Calculated properties

With r2SCAN+rVV10, we obtain for CdHg4S2Se3 (space group Imm2) a conventional cell volume of 549.7 Å³, a number of formula units Z of 2 and a volume per atom of 27.48 Å³.
With PET-MAD-S 1.6 (machine-learned potential), we obtain for monoclinic Na6ZnSb2 (space group C2/m) a cell volume V (18 atoms) of 497.1 Å³.
Calculations on NO2 (space group P31) with r2SCAN+D4 yield a unit cell volume of 231.8 Å³ and a number of formula units Z of 6.
With EAM (force field), we obtain for cubic CuZr (space group Pm-3m) a unit cell volume (Z = 1) of 33.46 Å³.
With PBE+D3, we obtain for Zn3CdF8 (space group Pm-3m) a conventional cell volume (12 atoms) of 137.6 Å³.
Calculations on NiCu2 (space group Fmmm) with MACE-MPA-0 (machine-learned potential) yield a volume of the conventional unit cell of 139.3 Å³ and a number of formula units Z of 4.
With PET-OMAD-S (machine-learned potential), we obtain for fluorite-type LaH2 a cell volume V of 174.9 Å³, a number of formula units Z of 4 and a volume per atom of 14.58 Å³.
Calculations on Sc3GeB (space group Pm-3m) with r2SCAN meta-GGA yield a cell volume V (5 atoms) of 95.00 Å³.
With MACE-MPA-0 (machine-learned potential), we obtain for cubic Mg3GeO (space group Pm-3m) a unit cell volume (Z = 1) of 77.83 Å³ and a volume per atom of 15.57 Å³.
Calculations on rhombohedral Hf4ZnN2 (space group R-3m) with r2SCAN+rVV10 yield a cell volume (hexagonal axes) of 321.1 Å³ and a number of formula units Z of 3.
With HSE06 hybrid DFT, we obtain for cubic CaMgAgY (space group F-43m) a unit cell volume of 428.9 Å³, a number of formula units Z of 4 and a volume per atom of 26.80 Å³.
Calculations on KNaS2O7 (space group P1) with r2SCAN meta-GGA yield a cell volume V of 164.8 Å³, a number of formula units Z of 1 and a volume per atom of 14.98 Å³.
Calculations on CdHg3Te4 (space group P-4m2) with r2SCAN+D4 yield a volume of the unit cell (8 atoms) of 280.2 Å³.
With PET-OMat-S (machine-learned potential), we obtain for trigonal Sc4InBN6 (space group P3m1) a unit cell volume (12 atoms) of 163.7 Å³.
With r2SCAN+U, we obtain for orthorhombic PbMnO(BO3) (space group Pnma) a volume of the conventional unit cell (28 atoms) of 349.7 Å³ and a volume per atom of 12.49 Å³.
With GGA-PBEsol, we obtain for monoclinic Th2Al2C3 (space group C2/m) a unit cell volume of 216.0 Å³, a number of atoms in the cell of 14 and a volume per atom of 15.43 Å³.
Calculations on tetragonal NiRhAgCu3 (space group I4/mmm) with r2SCAN meta-GGA yield a unit cell volume (Z = 4) of 306.4 Å³.
Calculations on B2 WMo with GGA-PBEsol yield a unit cell volume of 30.96 Å³, a number of formula units Z of 1 and a volume per atom of 15.48 Å³.
With r2SCAN meta-GGA, we obtain for cubic Y3Ru3InGa8 (space group Pm-3m) a conventional cell volume of 264.4 Å³, a number of formula units Z of 1 and a volume per atom of 17.63 Å³.
Calculations on orthorhombic YInO3 with PET-MAD-S 1.6+D3(BJ) (machine-learned potential) yield a conventional cell volume of 256.1 Å³ and a number of formula units Z of 4.
With GGA-PBEsol, we obtain for Ruddlesden-Popper Ba2SnO4 a volume of the conventional unit cell (14 atoms) of 227.0 Å³ and a volume per atom of 16.22 Å³.
Calculations on Rb2Sb2STe3 (space group P1) with AM05 yield a cell volume V of 330.4 Å³ and a number of formula units Z of 1.
Calculations on ZrS (space group P4/nmm) with HSE06 hybrid DFT yield a unit cell volume of 70.73 Å³, a number of atoms in the cell of 4 and a volume per atom of 17.68 Å³.
Calculations on ScNiSi (space group F-43m) with GGA-PBE yield a conventional cell volume (12 atoms) of 196.9 Å³.